DFT results

olivine lithium iron phosphate was studied in PET-OMat-S (machine-learned potential), where its volume of the unit cell (28 atoms) equals 301.4 Å³.

Within MACE-MPA-0 (machine-learned potential), CaPbO3 [I4/mcm] is found to have a unit-cell volume (20 atoms) of 289.9 Å³.

Within GGA-PBEsol, Al5SiTe4 [#87] is found to have a volume of the unit cell (20 atoms) of 453.8 Å³.

HgTe [F-43m] was studied in GGA-PBE, where its cell volume V equals 294.9 Å³ and its number of atoms in the cell equals 8.

demicheleite-(Cl) (bismuth sulfochloride) was studied in rev-vdW-DF2, where its unit cell volume (Z = 4) equals 308.3 Å³.

Within r2SCAN+rVV10, Ca2N [P-3m1] is found to have a unit cell volume (Z = 1) of 71.28 Å³.

Nb3ZrC4 [#139] was studied in AM05, where its conventional cell volume (Z = 2) equals 181.2 Å³.

Al4ZnAs4Se [#160] was studied in r²SCAN, where its conventional cell volume (hexagonal axes) equals 685.9 Å³ and its number of formula units Z equals 3.